Calculations on orthorhombic Pt2Co3Fe4 (Imm2, No. 44) with GGA-PBEsol yield a net moment of 1.83 μB per atom.
With r²SCAN, we obtain for monoclinic Gd4NCl5 (C2/m, No. 12) a mean Bader charge (Gd) of 1.50 e, a mean Bader charge (N) of -2.01 e and a mean Bader charge (Cl) of -0.80 e.
With r²SCAN, we obtain for RbMnAtO6 (P312) a sizes of spin moments (with spin-orbit coupling, Mn) of 2.41 μB.
Calculations on tetragonal CoCuK2F6 (P4/mmm, No. 123) with r2SCAN+U yield an interband ε2 (3 eV) of 0.29 and an interband ε2 (5 eV) of 0.19.
With GGA-PBEsol, we obtain for tetragonal K4Cd4As2BiSb (I4mm, No. 107) (-2.4% biaxial strain parallel to (110)) an energy relative to the unstrained cell of 6.399 meV/atom and a mean in-plane stress, positive in tension of -1.539 GPa.
With r2SCAN+rVV10 with HSE06 band edges, we obtain for AgMg(110) on LaOBr(001) (matlockite structure) an electron barrier of 1.23 eV.
With HSE, we obtain for monoclinic HfTl2Cl4Br2 (C2/m, No. 12) a mean distance from the Tl site to its 12 nearest neighbours of 3.728 Å.
With r²SCAN, we obtain for Co migration by the interstitial mechanism in GaN (wurtzite, charge +2, unpaired electrons: 3) (remark: this method missed its lab check) a migration barrier (within the (0 0 1) plane) of 1.19 eV.
Calculations on Rb6TeO6 (R-3) with r²SCAN yield a volume of 20.6 Å³ per atom.
Calculations on tetragonal Sn2TlBr5 (I4/mcm, No. 140) with r2SCAN+rVV10 (remark: or more) yield an electron mass in the heaviest direction of 50 mₑ.
With r²SCAN, we obtain for rhombohedral Ga6Zn7 (R-3m, No. 166) a permittivity at 633 nm (ε1) of -49 and a permittivity at 633 nm (ε2) of 23.
Calculations on a (11-20) slab of rhombohedral MoVTaC2 (R3m, No. 160) (film thickness 9.1 Å) with r²SCAN yield a computed band gap of 0.00 eV.
Calculations on monoclinic SiTe2 (P2_1/c, No. 14) with r2SCAN+rVV10 and r2SCAN yield an electron Frohlich coupling of 0.244, an electron polaron binding of 7.8 meV, an electron polaron mass of 0.46 m_e, a hole Frohlich coupling of 0.263, a hole polaron binding of 8.5 meV and a hole polaron mass of 0.52 m_e.
Calculations on F-43m BP(110) on P63mc BeO(11-20) with r2SCAN+rVV10 yield a work of separation of 0.29 J/m², a shortest distance across of 2.99 Å and an interface dipole of -0.01 eV.
Calculations on a zirconium substitutional on niobium in trigonal NbTaN (P-3m1, No. 164) (sublattice concentration 1/8) with r2SCAN-L (remark: doubtful: it includes the strain energy of another functional's geometry) yield a substitution energy of -0.63 eV.
Calculations on In4NAsSb2 (P3m1) with r²SCAN yield a density of 5.821 g/cm³, a mean distance to the nearest neighbour of 2.526 Å, a lattice constant a of 4.266 Å, a lattice constant c of 14.33 Å and a mean distance from the In site to its first shell of neighbours of 2.603 Å.
Calculations on orthorhombic CN2OSe2 (P2_12_12_1, No. 19) (at p = 1 GPa) with rev-vdW-DF2 yield a volume of 17.1 Å³ per atom.
With r2SCAN+rVV10, we obtain for orthorhombic TiRb2PoS2 (Cmcm, No. 63) an electron density of states mass of 2.8 m_e, an effective density of conduction states at 300 K of 1.2e+20 per cm³, a distance to the next conduction band of 0.41 eV, a hole mass of 0.80 m_e, a hole density of states mass of 1.7 m_e and an effective density of valence states at 300 K of 5.4e+19 per cm³.
Calculations on Mg2CoTa2O8 (C2/c) with r2SCAN+U yield a volume of 12.3 Å³ per atom.
With GFN1-xTB (tight binding), we obtain for rhombohedral Ge5C3 (R3m, No. 160) an elastic constant C33 of 64.51 GPa, an elastic constant C44 of 2.64 GPa and a Poisson's ratio (Hill average) of 0.350.
Calculations on orthorhombic Y2CaH8 (Immm, No. 71) with r2SCAN+SOC yield a valence spin splitting of 0.00 meV, a valence spin splitting coefficient α of 0.00 eV Å, a conduction spin splitting of 0.00 meV and a conduction spin splitting coefficient α of 0.00 eV Å.
With r2SCAN+rVV10, we obtain for orthorhombic FrH2I (Pmmn, No. 59) a mean electron mass of 0.83 electron masses.
Calculations on triclinic Al3Au6La (P1, No. 1) with r²SCAN yield a states at Fermi level with spin-orbit coupling of 0.31 per eV per atom.
With r2SCAN+SOC, we obtain for AgCuHgSiS4 (I-4) (remark: The undoped crystal's own electrons and holes change the coefficient by 10 μV/K or more up to 10¹⁸ per cm³ at 600 K and up to 10¹⁹ at 900 K, and the second set's often at heavier doping and lower temperature too. Those values, of which some even have their sign reversed, hang on the gap, and on giving electrons and holes the same relaxation time. r2SCAN usually makes a gap too narrow. HSE06 gives these bands a gap of 1.45 eV) a undoped Seebeck coefficient (a, 600 K) of -376 μV/K, a undoped Seebeck coefficient (a, 900 K) of -272 μV/K, a undoped Seebeck coefficient (c, 600 K) of -360 μV/K and a undoped Seebeck coefficient (c, 900 K) of -227 μV/K.